Simulation summary

Within r²SCAN+rVV10, C26H20Eu2N4O18 (P-1, #2) is found to have a magnetisation of 0.20 T.

Within r2SCAN, AlZn2Sr2 (C2/m, #12) is found to have a magnetisation of 0.019 T and a spin polarisation at Fermi level of 3 %.

CaUP2O8 (Pnma, #62) was studied in r²SCAN+U, where its magnetisation equals 0.16 T.

Within r2SCAN, CrSc6S8 (I4/mmm, #139) is found to have a magnetisation of 0.16 T and a spin polarisation at Fermi level of 0.0 %.

Within r²SCAN+rVV10, Ba6As3Se (P2_1/c, #14) is found to have a magnetisation of 0.027 T and a spin polarisation at Fermi level of 87 %.

Within r2SCAN, MnCrVGe (F-43m, #216) is found to have a magnetisation of 0.47 T and a spin polarisation at Fermi level of -100 %.

InAgLa2 (P4/mmm, #123) was studied in r2SCAN, where its magnetisation equals 0.045 T and its spin polarisation at Fermi level equals -2 %.

Within r2SCAN, PtCo3 (Pmmm, #47) is found to have a magnetisation of 1.50 T and a spin polarisation at Fermi level of -68 %. In the lab, PtCo3 (phase not stated) shows a saturation magnetisation of 1.382 T (chemically ordered).

Within r2SCAN, Ba2TlF8 (Imm2, #44) is found to have a magnetisation of 0.070 T and a spin polarisation at Fermi level of -100 %.

Within r²SCAN+rVV10, C9H14GdN3O10 (P-1, #2) is found to have a magnetisation of 0.24 T.

Within r²SCAN+rVV10, GaMnAg2Se4 (I-4, #82) is found to have a magnetisation of 0.24 T and a spin polarisation at Fermi level of 100 %.

Within r²SCAN+rVV10, WNb3Se2S6 (Imm2, #44) is found to have a magnetisation of 0.092 T and a spin polarisation at Fermi level of -18 %.

Th2Ni17-type Lu2Fe17 (P63/mmc) was studied in r2SCAN, where its magnetisation equals 1.95 T and its spin polarisation at Fermi level equals -47 %. As measured, it has a saturation magnetisation of 1.6 T (Th2Ni17 type, 4.2 K).

RhCa2Ba2 (C2/m, #12) was studied in r²SCAN+rVV10, where its magnetisation equals 0.012 T and its spin polarisation at Fermi level equals 6 %.

Within r²SCAN+rVV10, Au2RuCl6 (C2/c) is found to have a magnetisation of 0.10 T and a spin polarisation at Fermi level of -53 %.

SrCo2F6 (P-31m) was studied in r²SCAN+U, where its magnetisation equals 0.54 T.